SiSn (C2/c) / r²SCAN+rVV10 / cell volume per atom: 26.5 Å³/atom
ScZnAl2 (Ama2) / DFT-r2SCAN / cell volume per atom: 16.8 Å³/atom
NbFeIr2 (P4/mmm) / MACE-MPA-0 (machine-learned potential) / cell volume per atom: 14.5 Å³/atom
Ta4WMo2As2 (I4/mmm) / r²SCAN+rVV10 / cell volume per atom: 16.8 Å³/atom